DFT results

According to hybrid DFT (HSE06), SnCu (Cmcm) (remark: doubtful: it includes the strain energy of another functional's geometry) has a relative total energy (P63/mmc phase taken as zero) of 54.41 meV per atom.